DFT results

Crystal & Space group & Method & Result \\
\hline
K15Al17Se32 & P1, no. 1 & r2SCAN meta-GGA & volume of the unit cell (Z = 1) 1684 Å³; volume per atom 26.32 Å³ \\
Lu2Ge2O5 & P-3m1, no. 164 & DFT (PBEsol) & unit-cell volume 131.9 Å³; number of atoms in the cell 9 \\
ZrTa3Ga2 & Fmm2, no. 42 & SOGGA & volume of the conventional unit cell (Z = 4) 409.8 Å³ \\
NiCu2 & C2/m, no. 12 & vdW-DF3-opt2 & unit-cell volume (12 atoms) 133.2 Å³; volume per atom 11.10 Å³ \\
B1 LuS & - & WC & unit-cell volume 150.6 Å³; number of atoms in the cell 8; volume per atom 18.82 Å³ \\
KLaTiReO6 & C2/m, no. 12 & r2SCAN meta-GGA & unit-cell volume 490.4 Å³; number of formula units Z 4 \\
BaSrTi2O6 & Fm-3m, no. 225 & SevenNet-l3i5+D3(BJ) (machine-learned potential) & cell volume (40 atoms) 498.4 Å³ \\
K2CuO2 & Immm, no. 71 & r2SCAN+rVV10 & volume of the unit cell (Z = 2) 149.6 Å³; volume per atom 14.96 Å³ \\
La5Al & Cmmm & PET-OMat-S (machine-learned potential) & cell volume V 395.2 Å³; number of formula units Z 2 \\
ZrTiVS6 & P3m1 & r2SCAN+D3(BJ) & unit cell volume 177.2 Å³; number of formula units Z 1 \\
Cu6Al5 & C2/c & PET-OMAD-S (machine-learned potential) & unit cell volume 626.9 Å³; number of formula units Z 4 \\
BaAgTeCl & P4/nmm, no. 129 & r2SCAN+rVV10 & unit cell volume 228.9 Å³; number of atoms in the cell 8 \\
Ta3TiRu2Rh2Co4Al4 & Fmm2, no. 42 & PET-OMat-S (machine-learned potential) & volume of the unit cell 896.2 Å³; number of atoms in the cell 64 \\
Ca2FeO3 & P-3m1, no. 164 & r2SCAN+U & conventional cell volume 74.28 Å³; number of formula units Z 1 \\
1T-NbTe2 & P-3m1, no. 164 & r2SCAN+D4 & unit-cell volume (3 atoms) 82.47 Å³ \\
Ga3Al3N4As2 & Cm & DFT (PBE) & unit cell volume (24 atoms) 350.0 Å³ \\
ordered Sc0.75Al0.25N & P-6m2, no. 187 & DFT (PBEsol) & unit cell volume 99.47 Å³; number of atoms in the cell 8; volume per atom 12.43 Å³ \\
Bi2OS2 & P4/nmm, no. 129 & r2SCAN+D3(BJ) & volume of the unit cell 216.5 Å³; number of formula units Z 2; volume per atom 21.65 Å³ \\
MgAu5 & C2/m & r2SCAN meta-GGA & volume of the conventional unit cell (12 atoms) 209.0 Å³ \\
zinc blende InP & - & DFT (PBE) & unit cell volume 211.6 Å³; number of atoms in the cell 8; volume per atom 26.45 Å³ \\
huntite-type YFe3B4O12 & R32, no. 155 & PBE+U & volume of the conventional unit cell (hexagonal axes) 614.4 Å³; number of formula units Z 3 \\
MgZn2O3 & Immm, no. 71 & HSE06 hybrid DFT & cell volume V (12 atoms) 127.9 Å³; volume per atom 10.66 Å³ \\
Ba2ScO3 & Immm, no. 71 & DFT (PBEsol) & volume of the conventional unit cell 215.1 Å³; number of atoms in the cell 12 \\
Cd3STe2 & I-4m2, no. 119 & Stillinger-Weber (force field) & volume of the conventional unit cell 368.7 Å³; number of formula units Z 2; volume per atom 30.73 Å³ \\